Computed values

## Pb₂AuI₇ (1 0 0) surface [P1̄, no. 2], 4.3 Å film
r²SCAN results
surface electron affinity χ: 5.2 eV

## Ca(H2SO4)2(HSO4)2 [P-1], (001) surface, ending in HO over O, from the bulk band edges
r2SCAN+rVV10 results
surface electron affinity χ: 1.7 eV

## HfTiO4 [Cmmm], (100) surface, ending in O over HfTiO2, from the bulk band edges
r²SCAN results
surface electron affinity χ: 5.4 eV

## Bi(TeO3)I [P21/c], (210) surface, ending in Bi over BiTeO2, from the bulk band edges
r2SCAN+rVV10 results
surface electron affinity χ: 2.9 eV

## SrAgVO₄ (0 0 1) surface [P2₁/m, no. 11], top layer O, then Ag and V, from the bulk band edges
HSE06 results
surface electron affinity χ: 3.5 eV

## LaCoPoO₆ (112̄0) surface [P312, no. 149], 5.2 Å film
HISS results
surface electron affinity χ: 4.9 eV

## MgMn₂O₄ (magnesium manganite) [I4₁/amd, no. 141], (0 0 1) surface plane, top layer half a plane of Mg, then Mn₂O₄, from the bulk band edges
r2SCAN+U results
surface electron affinity χ: 3.9 eV

## Ba2YFe3O8 [P4/mmm], (102) surface, ending in half a plane of FeO over Ba, from the bulk band edges
r2SCAN+U results
surface electron affinity χ: 3.1 eV

## DyCuW2O8 [P-1], (001) surface, ending in half a plane of Cu over O, from the bulk band edges
r²SCAN results
remark: 4f levels left out
surface electron affinity χ: 4.8 eV

## CaMoSiO₅ (1 1 0) surface [C2/c, no. 15], top layer O, then CaSiO, from the bulk band edges
r2SCAN+U results
surface electron affinity χ: 5.3 eV

## CsReO₄ (cesium perrhenate) [Pnma, no. 62], (0 0 1) surface plane, top layer O, then O and Re, from the bulk band edges
HSE06 results
surface electron affinity χ: 2.8 eV

## V₂SiO₄ (0 1 0) surface [Pnma, no. 62], top layer half a plane of V, then O, from the bulk band edges
HSE06 results
surface electron affinity χ: 1.2 eV

## ordered BeTe₀.₆Se₀.₄ (1 0 0) surface [I4̄m2, no. 119], top layer Be₅Te₃Se₂, then Be₅Te₃Se₂, from the bulk band edges
HSE06 results
surface electron affinity χ: 3.1 eV

## ThNF (thorium nitride fluoride) [R3̄m, no. 166], (101̄0) surface plane, 3.4 Å film
r²SCAN results
surface electron affinity χ: 3.4 eV

## Y₃Au₃Sb₄ (1 0 0) surface [I4̄3d, no. 220], top layer half a plane of Y₂Au₂, then 2 Sb, from the bulk band edges
r²SCAN results
surface electron affinity χ: 3.8 eV

## SrLaCuSe₃ (0 1 0) surface [Cmcm, no. 63], top layer half a plane of Sr, then 2 Se, from the bulk band edges
r2SCAN+rVV10 results
surface electron affinity χ: 2.0 eV

## K₆Si₂OS₆ (1 1 1̄) surface [P2₁/c, no. 14], top layer half a plane of K, then K, half a plane of K and S, from the bulk band edges
r2SCAN+rVV10 results
surface electron affinity χ: 0.0 eV

## GeP (germanium phosphide), atomically thin sheet, two layers, parallel, P over a deeper P
LDA results
electron affinity χ: 4.6 eV

## CuAlO(AsO₄) [P2₁/c, no. 14], (1 0 0) surface plane, top layer Cu, then O, from the bulk band edges
HSE06 results
surface electron affinity χ: 4.8 eV

## C₇H₃AgN₂O₆ (0 1 0) surface [P2₁/c, no. 14], top layer O, then ON, from the bulk band edges
r2SCAN+rVV10 results
surface electron affinity χ: 5.1 eV

## Hf₃Ni₄Sb₄ (1 0 1) surface [I4̄2m, no. 121], top layer half a plane of Sb, then Ni, from the bulk band edges
r²SCAN results
surface electron affinity χ: 3.9 eV

## SbOF₃ (1 0 0) surface [P1̄, no. 2], top layer F, then F and F, from the bulk band edges
r2SCAN+rVV10 results
surface electron affinity χ: 6.5 eV

## VPtSe₄, atomically thin sheet
WC results
remark: doubtful
electron affinity χ: 4.7 eV

## Ti2Pt2GaBi [I-42d], (001) surface, ending in half a plane of Pt over Ti, from the bulk band edges
r²SCAN results
surface electron affinity χ: 3.7 eV

## Ta2W3S8Se2 [Cm], sheet, 1 layer
rVV10 results
surface electron affinity χ: 5.6 eV

## Cs₃LaBr₆ (1 0 0) surface [C2/c, no. 15], top layer 0.5 Cs (out of 2 Cs), then 3 Br, Cs, La, Cs, 3 Br, 2 Cs and 2 Br, from the bulk band edges
HSE06 results
surface electron affinity χ: 0.3 eV

## Sr₅Al₂As₆ (1 1 0) surface [Pbam, no. 55], top layer half a plane of Sr, then As, from the bulk band edges
HSE06 results
surface electron affinity χ: 2.0 eV

## C₈H₈DyNO₉ (1 0 1) surface [P1̄, no. 2], top layer O, then O and H, from the bulk band edges
r2SCAN+rVV10 results
remark: 4f levels left out
surface electron affinity χ: 3.1 eV

## Ca₄Bi₂O (1 0 7) surface [I4/mmm, no. 139], top layer half a plane of CaBi₂, then Ca, from the bulk band edges
HSE06 results
surface electron affinity χ: 2.3 eV

## Li2B10H10 [P6422], (0001) surface, ending in 2 H over Li, from the bulk band edges
r²SCAN results
surface electron affinity χ: 1.7 eV

## C₅H₉CdClN₂S₃ (0 0 1) surface [P1̄, no. 2], top layer H (out of CH₂), then H (out of CH), C (out of CH), CH (out of CH₂) and 2 H, from the bulk band edges
HSE06 results
surface electron affinity χ: 0.6 eV

## Bi2Al4O9 [Pbam], (021) surface, ending in O over AlO, from the bulk band edges
r²SCAN results
surface electron affinity χ: 3.1 eV